Calculated properties

Task: estimate the r²SCAN result for BaGdO3 (No. 167).
Answer: Curie temperature 343 K, T_MFA 428 K, Curie–Weiss temperature 428 K and magnon bandwidth W 59 meV

Task: estimate the r²SCAN result for Sc2RhAl3 (P63/mmc).
Answer: Curie temperature 28 K, T_MFA 45 K, Curie–Weiss temperature 45 K and magnon bandwidth W 239 meV

Q: What does r²SCAN give for NaBa3RuIrO9 (No. 186)?
A: The Curie temperature is 103 K, the T_MFA is 303 K, the Curie–Weiss temperature is -397 K and the magnon bandwidth W is 71 meV.

Q: What does r²SCAN give for RbCr2HfO8 (C2/m)?
A: The Curie temperature is 134 K, the T_MFA is 216 K, the Curie–Weiss temperature is 216 K and the magnon bandwidth W is 341 meV.

Task: estimate the r²SCAN result for V4NiAuC2 (P-6m2).
Answer: Curie temperature 30 K, T_MFA 37 K, Curie–Weiss temperature 37 K and magnon bandwidth W 121 meV

Q: What does r²SCAN give for CsReCl6 (R-3)?
A: The Curie temperature is 179 K, the T_MFA is 246 K, the Curie–Weiss temperature is 246 K and the magnon bandwidth W is 125 meV.

Task: estimate the r²SCAN result for Sc10Al3Sb3 (No. 189).
Answer: Curie temperature 18 K, T_MFA 27 K, Curie–Weiss temperature 27 K and magnon bandwidth W 78 meV

Task: estimate the r2SCAN+rVV10 result for Na3Bi2CrSe6 (No. 12).
Answer: Curie temperature 6.8 K, T_MFA 9.5 K, Curie–Weiss temperature 9.5 K, magnon bandwidth W 2.9 meV, D_sw 11 meV Å² and exchange stiffness constant 0.05 pJ/m

Task: estimate the r²SCAN result for YCu3Ti4O12 (Im-3).
Answer: Curie temperature 77 K, T_MFA 91 K, Curie–Weiss temperature 91 K and magnon bandwidth W 98 meV

Q: What does r²SCAN give for Y5RhIn4 (P4/mmm)?
A: The Curie temperature is 110 K, the T_MFA is 174 K, the Curie–Weiss temperature is 119 K and the magnon bandwidth W is 666 meV.

Task: estimate the r²SCAN result for RaLa2Mn2O7 (No. 139).
Answer: Curie temperature 404 K, T_MFA 744 K, Curie–Weiss temperature 744 K and magnon bandwidth W 190 meV

Q: What does r2SCAN+U give for NiFeV4O12 (No. 5)?
A: The Curie temperature is 4.7 K, the T_MFA is 8.7 K, the Curie–Weiss temperature is 4.9 K, the magnon bandwidth W is 4.4 meV, the D_sw is 3.4 meV Å² and the exchange stiffness constant is 0.03 pJ/m.